MACE-MPA-0 (machine-learned potential) run on LiLuO2 [I41/amd, tetragonal] finished: conventional cell volume (Z = 4) = 189.1 Å³, volume per atom = 11.82 Å³
DFT (r2SCAN) run on MgAg14In [Amm2, orthorhombic] finished: unit cell volume (Z = 2) = 564.8 Å³
r2SCAN+rVV10 run on NaOH·2H2O [Pmm2] finished: volume of the unit cell (9 atoms) = 68.94 Å³
DFT (r2SCAN) run on Na4GaVN4 [P21212, orthorhombic] finished: unit-cell volume (20 atoms) = 270.0 Å³